According to r²SCAN, Na2ZnSi2O6 [Fdd2, no. 43] has a phonon free energy at 50 K of 80 meV per atom, a phonon free energy at 100 K of 79 meV per atom, a phonon free energy at 200 K of 70 meV per atom, a phonon free energy at 298 K of 54 meV per atom, a phonon free energy at 600 K of -27 meV per atom and a phonon free energy at 1000 K of -188 meV per atom.

According to r²SCAN, CuZnCr4Se8 [F-43m, no. 216] has a phonon free energy at 50 K of 32 meV per atom, a phonon free energy at 100 K of 28 meV per atom, a phonon free energy at 200 K of 10 meV per atom, a phonon free energy at 298 K of -19 meV per atom, a phonon free energy at 600 K of -150 meV per atom and a phonon free energy at 1000 K of -383 meV per atom.

According to r2SCAN+rVV10, InNbO3 [R-3] has a phonon free energy at 50 K of 58 meV per atom, a phonon free energy at 100 K of 54 meV per atom, a phonon free energy at 200 K of 39 meV per atom, a phonon free energy at 298 K of 16 meV per atom, a phonon free energy at 600 K of -91 meV per atom and a phonon free energy at 1000 K of -289 meV per atom.

According to r2SCAN+rVV10, Sn2Te5 [C2/m, no. 12] has a phonon free energy at 50 K of 14 meV per atom, a phonon free energy at 100 K of 4 meV per atom, a phonon free energy at 200 K of -30 meV per atom, a phonon free energy at 298 K of -77 meV per atom, a phonon free energy at 600 K of -264 meV per atom and a phonon free energy at 1000 K of -572 meV per atom.

According to r2SCAN+rVV10, Zn(NH3)CO3 [Pna21, no. 33] has a phonon free energy at 50 K of 175 meV per atom, a phonon free energy at 100 K of 174 meV per atom, a phonon free energy at 200 K of 165 meV per atom, a phonon free energy at 298 K of 152 meV per atom, a phonon free energy at 600 K of 87 meV per atom and a phonon free energy at 1000 K of -42 meV per atom.